Calculated properties

Compound  Space group  Case  Functional  Remark  Result
La2YRhO6  P21/c  N on O's site, site 4e at 0.37 0.21 0.06  r2SCAN with HSE06 band edges  -  spectral width of the emission at T = 300 K (e⁻ capture, initial q = 0) 0.56 eV
Ruddlesden–Popper Sr3Ti2O7  I4/mmm  Nb on Ti's site  DD-RSH-CAM  -  PL FWHM (300 K, hole capture, initial charge 0) 0.62 eV
aluminum tantalate  C2/m  Co-for-Ta substitution  r2SCAN with HSE06 band edges  -  PL FWHM (300 K, hole capture, initial charge -2) 0.60 eV
sphalerite (zinc sulfide)  -  S self-interstitial  HSE  -  spectral width of the emission at T = 300 K (e⁻ capture, initial q = +1) 0.41 eV
barium zirconium titanium oxide Ba2ZrTiO6  Fm-3m  H interstitial  r2SCAN with HSE06 band edges  further charges may be stable  PL FWHM (300 K, hole capture, initial charge 0) 0.62 eV
strontium stannate  Cmcm  Li-for-Sr substitution  r2SCAN with HSE06 band edges  further charges may be stable  spectral width of the emission at T = 300 K (e⁻ capture, initial q = 0) 0.61 eV
calcium tin fluoride CaSnF6  R-3  F vacancy  r2SCAN with HSE06 band edges  -  PL FWHM (300 K, hole capture, initial charge 0) 0.92 eV
ordered Sc0.125Al0.875N  Cm  Al on the Sc site  DD-RSH-CAM  -  spectral width of the emission at T = 300 K (e⁻ capture, initial q = +1) 0.64 eV
w-aluminum nitride  -  N vacancy  r2SCAN with HSE06 band edges  -  PL FWHM (300 K, hole capture, initial charge 0) 0.64 eV
sodium hafnium fluoride Na5Hf2F13  C2/m  Mg-for-Na substitution, Wyckoff position 4i (0.16, 0, 0.43)  r2SCAN with HSE06 band edges  further charges may be stable  PL FWHM (300 K, hole capture, initial charge 0) 0.77 eV
magnesium niobate  Pbcn  O vacancy, Wyckoff 8d, x = 0.08, y = 0.12, z = 0.59  DD-RSH-CAM  further charges may be stable  PL FWHM (300 K, hole capture, initial charge +1) 0.79 eV
ferroelectric orthorhombic hafnium oxide  -  Si-for-O substitution, at (0.13, 0.43, 0.36), Wyckoff 4a  r2SCAN with HSE06 band edges  further charges may be stable  spectral width of the emission at T = 300 K (e⁻ capture, initial q = +3) 0.63 eV